Calculated properties

[r²SCAN] Ag2MgSiSe3S (space group Cm): frequency of the strongest IR mode = 469 1/cm, integrated intensity of the strongest infrared absorption band = 560 km/mol, sum of IR intensities = 2208 km/mol, highest polar LO phonon frequency = 496 1/cm
[r2SCAN+rVV10 and r2SCAN] Nd2TeS2 (space group P-3m1): frequency of the strongest IR mode = 246 1/cm, integrated intensity of the strongest infrared absorption band = 1352 km/mol, sum of IR intensities = 2190 km/mol, highest polar LO phonon frequency = 310 1/cm
[r²SCAN] BiLuO3 (space group Pnma): frequency of the strongest IR mode = 324 1/cm, integrated intensity of the strongest infrared absorption band = 968 km/mol, sum of IR intensities = 4911 km/mol, highest polar LO phonon frequency = 595 1/cm
[r²SCAN] β-ZnB4O7: frequency of the strongest IR mode = 876 1/cm, integrated intensity of the strongest infrared absorption band = 1922 km/mol, sum of IR intensities = 11779 km/mol, highest polar LO phonon frequency = 1355 1/cm